CsRh3Se5 in C2/m by r2SCAN+rVV10 → conventional cell volume (36 atoms) 801.7 Å³
LuWO4 in #13 by HSE → conventional cell volume (Z = 2) 141.6 Å³, volume per atom 11.80 Å³
LaNi2As2 in #164 by HSE → conventional cell volume (Z = 1) 93.72 Å³
AlPO4 in P21 by r²SCAN → conventional cell volume (Z = 2) 184.5 Å³, volume per atom 15.38 Å³
α-W2C in P-3m1 by revTPSS → conventional cell volume (3 atoms) 36.91 Å³
AgSbO3 in #227 by vdW-DF3-opt2 → conventional cell volume 1108 Å³, number of formula units Z 16
NbO2 in P-1 by r²SCAN → conventional cell volume 114.8 Å³, number of atoms in the cell 9
InLi3O2 in #67 by GGA-PBEsol → conventional cell volume (24 atoms) 331.9 Å³